Calculated properties

DFT (r2SCAN) gives NaGdCl<sub>4</sub> (P-1) a net moment of 7.00 μB/formula unit.
DFT (r2SCAN) predicts that YNi<sub>2</sub>Al<sub>5</sub> (Immm) has a net moment of 0.00 μB/formula unit.
hybrid DFT (HSE06) gives NbAlCo<sub>4</sub> (F-43m) (remark: another spin order may be lower) a net moment of 6.08 μB/formula unit.
DFT (r2SCAN) predicts that Mg4CdZnN4 (P4/mmm) has a net moment of 0.00 μB/formula unit.
PBE+U predicts that CsCoNiF<sub>6</sub> (Imma) has a net moment of 2.00 μB/formula unit.
DFT (r2SCAN) predicts that ZnAlSbTe (Pmm2) has a net moment of 0.00 μB/formula unit.
DFT (r2SCAN) gives KAgF<sub>2</sub> (R-3m) a net moment of 0.00 μB/formula unit.
DFT (r2SCAN) predicts that Mg<sub>2</sub>NiCoSb<sub>2</sub> (Ibam) (remark: another spin order may be lower) has a net moment of 1.42 μB/formula unit.
r2SCAN+rVV10 gives AgYTe<sub>2</sub> (P-3m1) a net moment of 0.00 μB/formula unit.
DFT (r2SCAN) predicts that C15b HfNi<sub>5</sub> has a net moment of 1.49 μB/formula unit.
optB88-vdW gives Ba3Mn2S6 (I4/mmm) (remark: other calculations of this phase find no net moment) a net moment of 8.19 μB/formula unit.
DFT (LDA) predicts that VNb<sub>2</sub>TaO<sub>8</sub> (P2/m) (remark: another spin order may be lower) has a net moment of 2.43 μB/formula unit.
DFT (PBEsol) gives MnPdAl<sub>2</sub> (P4/mmm) a net moment of 1.99 μB/formula unit.
r2SCAN+rVV10 gives NaCdPO<sub>4</sub> (Pnma) a net moment of 0.00 μB/formula unit.
DFT (r2SCAN) gives FePd<sub>5</sub> (P-62m) (remark: doubtful: two programs disagree under PBEsol) a net moment of 4.95 μB/formula unit.
r2SCAN+rVV10 predicts that Ge<sub>3</sub>SbTe<sub>2</sub> (P-3m1) has a net moment of 0.00 μB/formula unit.